DFT results

PET-MAD-S 1.6 (machine-learned potential) run on Hg₂Pb₂SSe₃ [P3m1] finished: volume of the unit cell = 267.2 Å³, number of formula units Z = 1
r2SCAN+U run on neodymium cobalt platinum oxide (Nd₂CoPtO₆) [P2₁/c] finished: cell volume V (Z = 2) = 246.2 Å³
DFT (PBEsol) run on Cs2AgBiF6 [Fm-3m] finished: unit cell volume (40 atoms) = 826.9 Å³
DFT (r2SCAN) run on intermetallic NdCuIn [P-62m] finished: volume of the unit cell = 201.8 Å³, number of formula units Z = 3
DFT (PBEsol) run on barium manganese molybdenum oxide (Ba₂MnMoO₆) [P4/mmm] finished: conventional cell volume = 126.9 Å³, number of formula units Z = 1
DFT (r2SCAN) run on intermetallic Co₂Pd₃ZnAl₃ [I4mm] finished: unit cell volume = 239.9 Å³, number of formula units Z = 2
DFT (r2SCAN) run on IrF3 [Fd-3m] finished: conventional cell volume (64 atoms) = 1094 Å³
DFT (PBE) run on calcium cadmium antimonide (CaCd₂Sb₂) [P-3m1] finished: unit-cell volume = 146.5 Å³, number of formula units Z = 1
rVV10 run on C14H16Cl2N2O6 [P-1] finished: cell volume V (40 atoms) = 379.8 Å³
r2SCAN+rVV10 run on bismuth indium telluride (BiInTe₂) [R-3m] finished: unit cell volume (hexagonal axes) = 396.2 Å³, number of atoms in the cell = 12
DFT (PBEsol) run on intermetallic Sr₄Mg₃ [I4/mmm] finished: unit cell volume = 533.6 Å³, number of atoms in the cell = 14
DFT (r2SCAN) run on IrSi [P21/c] finished: volume of the conventional unit cell = 110.4 Å³, number of formula units Z = 4
SevenNet-0 (machine-learned potential) run on InSnF5 [Immm] finished: unit-cell volume = 293.3 Å³, number of atoms in the cell = 14, volume per atom = 20.95 Å³
PET-OMat-S (machine-learned potential) run on Be12Mn [I4/mmm] finished: unit cell volume (26 atoms) = 210.3 Å³
hybrid DFT (HSE06) run on Ga₄SiGeS₂ [I-4] finished: volume of the conventional unit cell = 352.1 Å³, number of formula units Z = 2
DFT (PBE) run on wolframite-type TaScO₄ [P2/c] finished: unit cell volume = 143.0 Å³, number of atoms in the cell = 12
hybrid DFT (HSE06) run on intermetallic YAu [Cmcm] finished: conventional cell volume (Z = 4) = 191.7 Å³, volume per atom = 23.96 Å³
DFT (r2SCAN) run on sodium lanthanum oxide (NaLaO₂) [R-3m] finished: unit cell volume (hexagonal axes, Z = 3) = 193.2 Å³
DFT (PBE) run on rock-salt InAs [Fm-3m] finished: unit cell volume (Z = 4) = 190.2 Å³
DFT (r2SCAN) run on Au₂V₄CN [P-3m1] finished: volume of the unit cell = 98.72 Å³, number of formula units Z = 1, volume per atom = 12.34 Å³
r2SCAN+rVV10 run on hafnium zirconium selenide (HfZrSe) [P4/nmm] finished: unit-cell volume = 124.9 Å³, number of atoms in the cell = 6, volume per atom = 20.81 Å³
r2SCAN+rVV10 run on SnPb₂RbCs₃Si [Cc] finished: cell volume V = 1433 Å³, number of formula units Z = 4
MACE-MPA-0 (machine-learned potential) run on titanium niobium tantalum carbide (TiNb₂TaC₃) [R3m] finished: cell volume (hexagonal axes) = 259.2 Å³, number of atoms in the cell = 21
SevenNet-l3i5 (machine-learned potential) run on scandium tin oxide (Sc₂Sn₂O₇) [Fd-3m] finished: unit cell volume = 1069 Å³, number of atoms in the cell = 88
hybrid DFT (HSE06) run on Co2NiAl2 [R3m] (remark: doubtful) finished: volume of the conventional unit cell (hexagonal axes, Z = 3) = 185.2 Å³
SevenNet-0 (machine-learned potential) run on ordered Sn₀.₅Si₀.₅O₂ [F-43m] finished: volume of the unit cell = 548.2 Å³, number of atoms in the cell = 24
DFT (PBEsol) run on lithium thallium gallium telluride (Li₂TlGaTe₄) [I-4] finished: volume of the conventional unit cell (Z = 2) = 501.0 Å³
RPBE run on LaBiAl2O6 [P4/mmm] finished: unit cell volume (10 atoms) = 112.1 Å³
r2SCAN+rVV10 run on Sc4PtCu2Ga [R-3m] finished: cell volume (hexagonal axes) = 417.4 Å³, number of atoms in the cell = 24
r2SCAN+rVV10 run on lithium chromium fluoride (Li₂CrF₆) [P4₂/mnm] finished: conventional cell volume (Z = 2) = 180.0 Å³
DFT (PBE) run on cubic perovskite PbCsF₃ finished: conventional cell volume = 117.6 Å³, number of formula units Z = 1, volume per atom = 23.52 Å³
r2SCAN+U run on iron protactinium hafnium oxide (Fe₂PaHfO₈) [I-4m2] finished: unit cell volume = 304.1 Å³, number of atoms in the cell = 24, volume per atom = 12.67 Å³